We ran r2SCAN+rVV10 on hexagonal MnNb₄Te₈ [P6₃/mmc] and found that its principal EFG component Vzz at the Mn site is -1.70 ×10²¹ V/m², its manganese electric field gradient (EFG) asymmetry parameter is 0.00, its magnitude of the Mn quadrupole coupling constant is 13.6 MHz and its max. NQR freq. (Mn) is 4.07 MHz.
When orthorhombic CsCuZrTeS₂ [Cmcm] is calculated with r2SCAN+rVV10, the principal EFG component Vzz at the Te site is -2.09 ×10²¹ V/m², the tellurium electric field gradient (EFG) asymmetry parameter is 0.89, the principal EFG component Vzz at the S site is 3.65 ×10²¹ V/m², the sulfur electric field gradient (EFG) asymmetry parameter is 0.63, the magnitude of the S quadrupole coupling constant is 6.13 MHz and the max. NQR freq. (S) is 3.26 MHz.
When monoclinic RbMnCmWO₆ [P2₁] is calculated with r2SCAN+U, the principal EFG component Vzz at the Rb site is -2.77 ×10²¹ V/m², the rubidium electric field gradient (EFG) asymmetry parameter is 0.99, the magnitude of the Rb quadrupole coupling constant is 8.94 MHz, the max. NQR freq. (Rb) is 5.15 MHz, the principal EFG component Vzz at the Mn site is 5.78 ×10²¹ V/m² and the manganese electric field gradient (EFG) asymmetry parameter is 0.20.
We ran r²SCAN on rhombohedral Ba₂Mg₆ZnGa [R-3m] and found that its principal EFG component Vzz at the Ba site is -6.06 ×10²¹ V/m², its barium electric field gradient (EFG) asymmetry parameter is 0.00, its magnitude of the Ba quadrupole coupling constant is 34.6 MHz, its max. NQR freq. (Ba) is 17.3 MHz, its principal EFG component Vzz at the Mg site is -1.66 ×10²¹ V/m² and its magnesium electric field gradient (EFG) asymmetry parameter is 0.28.
We ran r²SCAN on hexagonal Ca₅(PO₄)₃ [P6₃/m] and found that its principal EFG component Vzz at the P site is 0.58 ×10²¹ V/m² and its phosphorus electric field gradient (EFG) asymmetry parameter is 1.
When orthorhombic RbPaPuO₆ [Imma] is calculated with r²SCAN, the principal EFG component Vzz at the Rb site is -1.14 ×10²¹ V/m², the rubidium electric field gradient (EFG) asymmetry parameter is 0.60, the magnitude of the Rb quadrupole coupling constant is 3.67 MHz and the max. NQR freq. (Rb) is 1.94 MHz.
When Mg5Ni6Sn [Cmmm] is calculated with r²SCAN, the principal EFG component Vzz at the Sn site is 0.77 ×10²¹ V/m² and the tin electric field gradient (EFG) asymmetry parameter is 0.05.
When rhombohedral NaBO₂ [R-3c] is calculated with r²SCAN, the principal EFG component Vzz at the Na site is 0.52 ×10²¹ V/m², the sodium electric field gradient (EFG) asymmetry parameter is 0.08, the magnitude of the Na quadrupole coupling constant is 1.31 MHz, the max. NQR freq. (Na) is 0.654 MHz, the principal EFG component Vzz at the B site is 2.43 ×10²¹ V/m² and the boron electric field gradient (EFG) asymmetry parameter is 0.79.